When electrons in WO(P2O7) (C2/m) is calculated with HSE06+SOC, the S at carrier concentration 1e+18 cm⁻³ and T = 600 K is -736 μV/K, the S at carrier concentration 1e+19 cm⁻³ and T = 600 K is -538 μV/K, the S at carrier concentration 1e+20 cm⁻³ and T = 600 K is -341 μV/K and the S at carrier concentration 1e+21 cm⁻³ and T = 600 K is -149 μV/K.
When electrons in In2GeSe (I-42d) is calculated with r2SCAN+SOC (remark: The undoped crystal's own electrons and holes change the coefficient by 10 μV/K or more up to 10¹⁸ per cm³ at 600 K and up to 10¹⁸ at 900 K, and the second set's often at heavier doping and lower temperature too. Those values hang on the gap, and on giving electrons and holes the same relaxation time. r2SCAN usually makes a gap too narrow. HSE06 gives these bands a gap of 0.43 eV), the S at carrier concentration 1e+18 cm⁻³ and T = 600 K is -116 μV/K and the S at carrier concentration 1e+19 cm⁻³ and T = 600 K is -67 μV/K.
When negative charge carriers (e⁻) in wurtzite-stannite Cu2MgSiS4 is calculated with HSE06+SOC, the S at carrier concentration 1e+18 cm⁻³ and T = 600 K is -471 μV/K, the S at carrier concentration 1e+19 cm⁻³ and T = 600 K is -286 μV/K, the S at carrier concentration 1e+20 cm⁻³ and T = 600 K is -172 μV/K and the S at carrier concentration 1e+21 cm⁻³ and T = 600 K is -92 μV/K.
When negative charge carriers (e⁻) in Ag9BS6 (No. 1) is calculated with HSE06+SOC, the S at carrier concentration 1e+18 cm⁻³ and T = 600 K is -373 μV/K, the S at carrier concentration 1e+19 cm⁻³ and T = 600 K is -187 μV/K and the S at carrier concentration 1e+20 cm⁻³ and T = 600 K is -59 μV/K.
We ran HSE06+SOC on negative charge carriers (e⁻) in Be2SeS (No. 115) and found that its S at carrier concentration 1e+18 cm⁻³ and T = 600 K is -454 μV/K, its S at carrier concentration 1e+19 cm⁻³ and T = 600 K is -262 μV/K and its S at carrier concentration 1e+20 cm⁻³ and T = 600 K is -115 μV/K.
We ran r2SCAN+SOC on negative charge carriers (e⁻) in AgPSe (No. 62) (remark: The undoped crystal's own electrons and holes change the coefficient by 10 μV/K or more up to 10²⁰ per cm³ at 300 K, up to 10²¹ at 600 K and up to 10²¹ at 900 K, and the second set's often at heavier doping and lower temperature too. Those values hang on the overlap, and on giving electrons and holes the same relaxation time. r2SCAN can close a real gap) and found that its S at carrier concentration 1e+18 cm⁻³ and T = 600 K is -40 μV/K, its S at carrier concentration 1e+19 cm⁻³ and T = 600 K is -41 μV/K, its S at carrier concentration 1e+20 cm⁻³ and T = 600 K is -50 μV/K and its S at carrier concentration 1e+21 cm⁻³ and T = 600 K is -53 μV/K.
We ran HSE06+SOC on p-type carriers in Se2S (No. 5) and found that its S at carrier concentration 1e+18 cm⁻³ and T = 600 K is 675 μV/K, its S at carrier concentration 1e+19 cm⁻³ and T = 600 K is 477 μV/K, its S at carrier concentration 1e+20 cm⁻³ and T = 600 K is 280 μV/K and its S at carrier concentration 1e+21 cm⁻³ and T = 600 K is 102 μV/K.
When p-type carriers in aragonite-type BaCO3 is calculated with HSE06+SOC, the S at carrier concentration 1e+18 cm⁻³ and T = 600 K is 779 μV/K, the S at carrier concentration 1e+19 cm⁻³ and T = 600 K is 580 μV/K, the S at carrier concentration 1e+20 cm⁻³ and T = 600 K is 382 μV/K and the S at carrier concentration 1e+21 cm⁻³ and T = 600 K is 185 μV/K.
When negative charge carriers (e⁻) in MgAl2S4 (No. 166) is calculated with HSE06+SOC, the S at carrier concentration 1e+18 cm⁻³ and T = 600 K is -655 μV/K, the S at carrier concentration 1e+19 cm⁻³ and T = 600 K is -458 μV/K, the S at carrier concentration 1e+20 cm⁻³ and T = 600 K is -267 μV/K and the S at carrier concentration 1e+21 cm⁻³ and T = 600 K is -106 μV/K.
When holes in Re4Si7 (Cm) is calculated with HSE06+SOC, the S at carrier concentration 1e+18 cm⁻³ and T = 600 K is 98 μV/K, the S at carrier concentration 1e+19 cm⁻³ and T = 600 K is 269 μV/K, the S at carrier concentration 1e+20 cm⁻³ and T = 600 K is 148 μV/K and the S at carrier concentration 1e+21 cm⁻³ and T = 600 K is 40 μV/K.
When holes in TlCu2TaS4 (Ama2) is calculated with HSE06+SOC, the S at carrier concentration 1e+18 cm⁻³ and T = 600 K is 721 μV/K, the S at carrier concentration 1e+19 cm⁻³ and T = 600 K is 523 μV/K, the S at carrier concentration 1e+20 cm⁻³ and T = 600 K is 327 μV/K and the S at carrier concentration 1e+21 cm⁻³ and T = 600 K is 148 μV/K.
When p-type carriers in aragonite-type PrBO3 is calculated with HSE, the S at carrier concentration 1e+18 cm⁻³ and T = 600 K is 712 μV/K, the S at carrier concentration 1e+19 cm⁻³ and T = 600 K is 514 μV/K, the S at carrier concentration 1e+20 cm⁻³ and T = 600 K is 317 μV/K and the S at carrier concentration 1e+21 cm⁻³ and T = 600 K is 135 μV/K.